CrRu5 [Cm] by r2SCAN meta-GGA → elastic constant (C44) 175 GPa, elastic constant (C55) 181 GPa, elastic constant (C66) 167 GPa, elastic constant (C15) -16.6 GPa, elastic constant (C25) 9.6 GPa, elastic constant (C35) 4.4 GPa
silicon monotelluride [R-3m] by r2SCAN+rVV10 → calculated band gap with spin-orbit coupling 0.00 eV [measured: SiTe (amorphous): optical gap 1.24 eV (mobility edge to mobility edge transition, pump-probe reflectivity)]
RbKCaCl4 [I4mm] by r2SCAN+rVV10 → field gradient Vzz (Rb) -2.71 ×10²¹ V/m², field gradient's asymmetry (Rb) 0.00, quadrupole coupling size (Rb) 8.74 MHz, highest NQR line (Rb) 4.37 MHz, field gradient Vzz (K) -1.06 ×10²¹ V/m², field gradient's asymmetry (K) 0.00
aluminum telluride [Cc] by r2SCAN+rVV10 and r2SCAN → elastic constant (C11) 61.2 GPa, elastic constant (C12) 18.2 GPa, elastic constant (C13) 13.4 GPa, elastic constant (C22) 52.9 GPa, elastic constant (C23) 12.2 GPa, elastic constant (C33) 74.9 GPa
BaLaGaO4 [P21/m] by r2SCAN meta-GGA → energy above hull 96 meV/atom, cohesive energy 5.78 eV/atom, density 5.71 g/cm³
Ca4GeAs [P4/mmm] by optB88-vdW → volume 29.2 Å³ per atom
AgCu2AsSe4 [P-42m] by DFT (PBEsol) → density 6.538 g/cm³, mean distance to the nearest neighbour 2.485 Å, lattice constant a 5.296 Å, lattice constant c 5.668 Å, mean distance from the As site to its 4 nearest neighbours 2.648 Å
RbCaNbS4 [P21/m] by r2SCAN+rVV10 → electron mass (along b) 0.73 m_e, electron mass (at 9° from [10−1]) 2.1 m_e, electron mass (at 8° from [101]) 4.0 m_e
Ag4GeSb3Te8 [R-3m] by r2SCAN+rVV10 → mean Bader charge (Ag) 0.20 e, mean Bader charge (Ge) 0.44 e, mean Bader charge (Sb) 0.58 e, mean Bader charge (Te) -0.37 e
Pt5Cu2 [C2/c] by r2SCAN meta-GGA → energy of formation -0.07 eV per atom
BiMn2InO6 [R3] by r2SCAN+U → electron mass (in the ab plane) 1.3 m_e, electron mass (along c) 1.3 m_e
LaSc2 [P-3m1] by r2SCAN meta-GGA → field gradient Vzz (La) -16.1 ×10²¹ V/m², field gradient's asymmetry (La) 0.00, quadrupole coupling size (La) 80.4 MHz, highest NQR line (La) 17.2 MHz
V5Al [Cmmm] by HSE06 hybrid DFT → density of states within about 0.2 eV of the Fermi level 0.571 states/eV per atom, shear modulus (Hill average) 75.09 GPa, Young's modulus (Hill average) 198.6 GPa, Poisson's ratio (Hill average) 0.322, longitudinal speed of sound in a polycrystal 7.021 km/s, transverse speed of sound in a polycrystal 3.595 km/s
Sr2CrMoO6 [C2/m] by r2SCAN+U shifted to the HSE06 gap → calculated onset above band gap 1.55 eV, onset of direct absorption at 10 per μm 2.76 eV, direct absorption at 589 nm 0.41 per μm, efficiency of an ideal solar cell 0.5 μm thick by direct absorption 10.1 %
Ag4Ga [Fdd2] by r2SCAN meta-GGA → unscreened plasma energy of free electrons 6.25 eV, least unscreened plasma energy over polarisations 5.84 eV, plasmonic quality −ε1/ε2 at 633 nm 1.1, sunlight absorbed by an opaque piece 22 %, daylight through a 10 nm film 27 %, width of hyperbolic range 0.00 eV
ordered Cd0.8Zn0.2Te [R3m], lithium-for-zinc substitution, at the chemical potential limit most favorable to the defect by r2SCAN+rVV10 with HSE06 band edges → formation energy with Fermi level at valence band top (charge +1) 1.02 eV, formation energy with Fermi level at valence band top (charge 0) 0.61 eV, formation energy with Fermi level at valence band top (charge -1) 0.67 eV
SrMg3Cu2 [P6/mmm] by r2SCAN meta-GGA → bulk over shear modulus 2.19, longitudinal sound speed 4.50 km/s, transverse sound speed 2.40 km/s, mean sound speed 2.68 km/s, Debye temperature 285 K, minimum lattice thermal conductivity 0.66 W/(m K)
aluminum monoxycarbide [P-4m2] by HSE06 hybrid DFT → calculated band gap 1.94 eV
YSc3S6 [P21/m], at 300 K by r2SCAN meta-GGA → lattice thermal conductivity 3.1 W/(m K), isotopically pure lattice thermal conductivity 3.2 W/(m K), lattice thermal conductivity in 100 nm grains 2.5 W/(m K), lattice thermal diffusivity 1.7 mm²/s, isochoric heat capacity 1.84 MJ/(m³ K), heat capacity weighted anharmonic linewidth percent of frequency 1.6
C24H16Au2N8Pt [P-1] by r2SCAN+rVV10 shifted to the HSE06 gap → refractive index at 589 nm (at 6° from a) 1.78, refractive index at 589 nm (at 14° from c) 2.14, refractive index at 589 nm (nearly perpendicular to the ac plane) 2.35
molybdenum trioxide [Pna21], oxygen interstitial, at the chemical potential limit most favorable to the defect by r2SCAN with HSE06 band edges (remark: further charges may be stable) → formation energy with Fermi level in mid gap 2.70 eV
ScInAl2N4 [Cm] by DFT (PBEsol) → bulk modulus 213 GPa
V3PdAu [Fmm2] by r2SCAN+SOC → volume 14.3 Å³ per atom
FeAu4PdSb [P4/mmm] by optPBE-vdW (remark: not the ground state) → density of states within about 0.4 eV of the Fermi level 0.766 states/eV per atom, largest spin moment on one atom 3.101 μB
Ba3RuO6 [P21/c] by r2SCAN meta-GGA → elastic constant (C44) 15.1 GPa, elastic constant (C55) 18.9 GPa, elastic constant (C66) 38.5 GPa, elastic constant (C15) -12.1 GPa, elastic constant (C25) 14.2 GPa, elastic constant (C35) -10.8 GPa
Sc2HfZr6 [C2/m] by r2SCAN meta-GGA → volume 23.5 Å³ per atom
Ag2GaBO4 [I-4], oxygen monovacancy by HSE06 hybrid DFT (remark: further charges may be stable) → transition level above valence band (+2/0) 1.33 eV, transition level below conduction band (+2/0) 0.74 eV
Sc3Zr2Sb3 [P63/mcm] by r2SCAN+rVV10 → volume 22.6 Å³ per atom
Ba8In6O17 [C2/m] by r2SCAN meta-GGA → calculated band gap 0.94 eV
Ag2FeScO4 [P-3m1], at T = 300 K by r2SCAN+U → lattice thermal conductivity within one 100 nm grain (a) 11 W/(m K), lattice thermal conductivity within one 100 nm grain (b) 11 W/(m K), lattice thermal conductivity within one 100 nm grain (c) 12 W/(m K)
Nb(100) (Im-3m)/TeO2(101) (P41212) interface by r2SCAN+rVV10 → shortest distance across 2.00 Å, interface dipole -0.360 eV
Sr2ZnN2(001) (I4/mmm) grown on InGaSb2(001) (P-4m2) [zincblende (100)] by r2SCAN+rVV10 with HSE06 band edges → valence offset (film less substrate) -0.95 eV, conduction offset (film less substrate) 0.55 eV